First-principles data

rhombohedral O12 S3 Ti1 Zn1 (R3c, no. 161)
functional: r²SCAN
mean onsite force constant of the zinc atoms: 132 N/m
mean onsite force constant of the titanium atoms: 381 N/m
mean onsite force constant of the sulfur atoms: 1221 N/m
mean onsite force constant of the oxygen atoms: 375 N/m

In2S3 (R-3c)
functional: r²SCAN
mean onsite force constant of the indium atoms: 114 N/m
mean onsite force constant of the sulfur atoms: 117 N/m

I-copper tungsten sulfide
functional: r2SCAN+rVV10
mean onsite force constant of the copper atoms: 100 N/m
mean onsite force constant of the tungsten atoms: 527 N/m
mean onsite force constant of the sulfur atoms: 177 N/m

monoclinic Be1 Cl3 Cs1 (C2/m, no. 12)
functional: r2SCAN+rVV10
mean onsite force constant of the cesium atoms: 29 N/m
mean onsite force constant of the beryllium atoms: 146 N/m
mean onsite force constant of the chlorine atoms: 82 N/m

tetragonal Bi1 Cu2 In1 Se4 (I-42m, no. 121)
functional: r2SCAN+rVV10
mean onsite force constant of the bismuth atoms: 109 N/m
mean onsite force constant of the copper atoms: 55 N/m
mean onsite force constant of the indium atoms: 131 N/m
mean onsite force constant of the selenium atoms: 109 N/m

triclinic Hf3 O8 Ti1 (P-1, no. 2)
functional: r²SCAN
mean onsite force constant of the hafnium atoms: 387 N/m
mean onsite force constant of the titanium atoms: 310 N/m
mean onsite force constant of the oxygen atoms: 230 N/m

X2-scandium oxyorthosilicate
functional: r²SCAN
mean onsite force constant of the scandium atoms: 249 N/m
mean onsite force constant of the silicon atoms: 748 N/m
mean onsite force constant of the oxygen atoms: 282 N/m

orthorhombic Cd1 Hg2 S2 Se1 (Cmc21, no. 36)
functional: r2SCAN+rVV10
mean onsite force constant of the mercury atoms: 68 N/m
mean onsite force constant of the cadmium atoms: 91 N/m
mean onsite force constant of the selenium atoms: 114 N/m
mean onsite force constant of the sulfur atoms: 116 N/m

orthorhombic Ca1 O6 Sn1 Ti2 (Amm2, no. 38)
functional: r²SCAN
mean onsite force constant of the calcium atoms: 103 N/m
mean onsite force constant of the titanium atoms: 436 N/m
mean onsite force constant of the tin atoms: 163 N/m
mean onsite force constant of the oxygen atoms: 196 N/m

monoclinic I1 Na1 O6 Sr2 (P21/c, no. 14)
functional: r²SCAN
mean onsite force constant of the sodium atoms: 82 N/m
mean onsite force constant of the strontium atoms: 105 N/m
mean onsite force constant of the iodine atoms: 928 N/m
mean onsite force constant of the oxygen atoms: 212 N/m

orthorhombic Mg1 Ni2 O3 (Immm, no. 71)
functional: r2SCAN+U
mean onsite force constant of the magnesium atoms: 178 N/m
mean onsite force constant of the nickel atoms: 209 N/m
mean onsite force constant of the oxygen atoms: 185 N/m

cubic Ca1 Mn7 O12 (Im-3, no. 204)
functional: r2SCAN+U
mean onsite force constant of the calcium atoms: 71 N/m
mean onsite force constant of the manganese atoms: 307 N/m
mean onsite force constant of the oxygen atoms: 166 N/m

monoclinic O3 Si1 V1 (C2/c, no. 15)
functional: r2SCAN+U
mean onsite force constant of the vanadium atoms: 229 N/m
mean onsite force constant of the silicon atoms: 716 N/m
mean onsite force constant of the oxygen atoms: 327 N/m

LiMgAl3H12 (P21/c)
functional: r²SCAN
mean onsite force constant of the lithium atoms: 35 N/m
mean onsite force constant of the magnesium atoms: 114 N/m
mean onsite force constant of the aluminum atoms: 275 N/m
mean onsite force constant of the hydrogen atoms: 87 N/m

orthorhombic europium(II) tetraborate (EuB4O7) (Pmn21, no. 31)
functional: r²SCAN
mean onsite force constant of the europium atoms: 110 N/m
mean onsite force constant of the boron atoms: 505 N/m
mean onsite force constant of the oxygen atoms: 417 N/m

monoclinic F5 Ga1 Mn1 (C2/c, no. 15)
functional: r2SCAN+U
mean onsite force constant of the manganese atoms: 149 N/m
mean onsite force constant of the gallium atoms: 379 N/m
mean onsite force constant of the fluorine atoms: 130 N/m